r²SCAN+rVV10 run on a-Hf0.54Y0.46O1.77 (remark: a learned potential made the glass) finished: lattice vibrational entropy at 300 K = 2.53 k_B per atom, zero-point energy (ZPE) = 63.5 meV/atom
r²SCAN+rVV10 run on amorphous hafnium zirconium lutetium silicon oxynitride (Hf0.51Zr0.29Lu0.12Si0.08O1.203N0.491) (remark: a learned potential made the glass) finished: lattice vibrational entropy at 300 K = 2.42 k_B per atom, zero-point energy (ZPE) = 69.5 meV/atom
r2SCAN run on Zr0.53Cu0.2Ni0.16Ta0.11 metallic glass (remark: a learned potential made the glass) finished: lattice vibrational entropy at 300 K = 4.57 k_B per atom, zero-point energy (ZPE) = 26.0 meV/atom
r2SCAN run on amorphous Co77Ta14P9 (remark: a learned potential made the glass; some cells are partly ordered) finished: lattice vibrational entropy at 300 K = 3.63 k_B per atom, zero-point energy (ZPE) = 36.8 meV/atom
r²SCAN+rVV10 run on amorphous aluminum hafnium oxynitride (Al0.55Hf0.45O0.827N0.599) (remark: a learned potential made the glass) finished: lattice vibrational entropy at 300 K = 2.01 k_B per atom, zero-point energy (ZPE) = 80.2 meV/atom
r²SCAN+rVV10 run on a-Se0.53Ag0.24Sb0.13Si0.1 (remark: a learned potential made the glass) finished: lattice vibrational entropy at 300 K = 5.22 k_B per atom, zero-point energy (ZPE) = 25.7 meV/atom
r²SCAN+rVV10 run on amorphous Ge28S52Se20 (remark: a learned potential made the glass) finished: lattice vibrational entropy at 300 K = 3.98 k_B per atom, zero-point energy (ZPE) = 39.2 meV/atom
r²SCAN+rVV10 run on amorphous tin indium gallium oxide (In/(Sn+In+Ga) = 0.36, Ga/(Sn+In+Ga) = 0.26) (remark: a learned potential made the glass) finished: lattice vibrational entropy at 300 K = 2.45 k_B per atom, zero-point energy (ZPE) = 66.6 meV/atom